{"formula": "orthorhombic Ca2MnO3", "sg": "Immm", "xc": "rigid-ion Morse (force field)", "unit cell volume (12 atoms) [Å³]": 153.6}
{"formula": "monoclinic SrZrGeO5", "sg": "C2/c", "xc": "DFT-r2SCAN", "volume of the conventional unit cell (32 atoms) [Å³]": 452.2}
{"formula": "tetragonal SmMgGe", "sg": "P4/nmm", "xc": "DFT-r2SCAN", "unit cell volume [Å³]": 137.8, "number of atoms in the cell": 6}
{"formula": "orthorhombic K3RbF4", "sg": "Cmmm", "xc": "DFT-PBEsol", "unit cell volume [Å³]": 312.7, "number of formula units Z": 2}
{"formula": "rhombohedral CaLa2IrO6", "sg": "R-3", "xc": "DFT-PBEsol", "unit-cell volume (hexagonal axes, 30 atoms) [Å³]": 404.9}
{"formula": "Zn2InAsN4", "sg": "I-4", "xc": "DFT-r2SCAN", "cell volume [Å³]": 198.1, "number of atoms in the cell": 16}
{"formula": "tetragonal Ag5InF8", "sg": "I-4", "xc": "HISS", "unit-cell volume [Å³]": 379.6, "number of atoms in the cell": 28, "volume per atom [Å³]": 13.56}
{"formula": "hexagonal Pt3HgTl2", "sg": "P6/mmm", "xc": "r²SCAN+rVV10", "unit cell volume (Z = 1) [Å³]": 127.0, "volume per atom [Å³]": 21.17}
{"formula": "Sc5InO9", "sg": "Cm", "xc": "DFT-PBEsol", "conventional cell volume [Å³]": 335.0, "number of formula units Z": 2}
{"formula": "monoclinic HfSnZrTiS8", "sg": "P2/m", "xc": "PBE+D3(BJ)", "unit cell volume (12 atoms) [Å³]": 252.2}
{"formula": "Ca2MgZn3", "sg": "R-3m", "xc": "BLYP", "volume of the unit cell (hexagonal axes) [Å³]": 415.8, "number of formula units Z": 3}
{"formula": "trigonal lanthanum yttrium oxide (LaYO3)", "sg": "P3m1", "xc": "PET-OMat-S (machine-learned potential)", "conventional cell volume (Z = 1) [Å³]": 76.06}
{"formula": "tetragonal CaAuZnSi2", "sg": "I-4m2", "xc": "DFT-r2SCAN", "cell volume V (Z = 2) [Å³]": 181.6}
{"formula": "trigonal selenium disulfide (SeS2)", "sg": "P-3m1", "xc": "r²SCAN+D4", "unit cell volume (Z = 1) [Å³]": 63.84}
{"formula": "triclinic SiI2ClF5", "sg": "P1", "xc": "r²SCAN+D4", "unit cell volume [Å³]": 408.8, "number of atoms in the cell": 18}
{"formula": "W3Mo6MnCr2", "sg": "Imm2", "xc": "DFT-PBEsol", "volume of the conventional unit cell [Å³]": 344.6, "number of atoms in the cell": 24}